CaLaNS (R3m) by DFT-r2SCAN → electron mass (in the ab plane) 0.66 m_e, electron mass (along c) 0.59 m_e